Calculated properties

Rh-covered Ir(111) at a strain of +2% by RPBE → εd -1.70 eV, lowest ΔE for place exchange with the second layer 0.14 eV, signed deviation of OH from the scaling relation -0.01 eV
bimetallic Pd/Pt(111) surface subjected to +0.5% strain at a temperature of 400 °C by VASP (RPBE) → εd -1.61 eV, lowest ΔE for place exchange with the second layer -0.05 eV, ΔE_ads(CO) -1.47 eV, νM–CO (atop) 451 cm^-1